DFT results

Q: What does LDA (VWN) give for a two-dimensional crystal of 1T-PtSe2 (layer count 3) (remark: doubtful: it includes the strain energy of another functional's geometry)?
A: The cleavage energy is 0.45 J/m².

Task: estimate the PBE+D3(BJ) result for a two-dimensional crystal of CuScAsCl in #160 (layer number N = 1).
Answer: cleavage energy 0.39 J/m²